According to r2SCAN+U, CaMnF4 (space group C2/c) has a bulk modulus of 72 GPa.
According to r²SCAN, Rh4CuAl3 (space group Pmmm) has a permittivity at 633 nm (ε1) of -0.41 and a permittivity at 633 nm (ε2) of 22.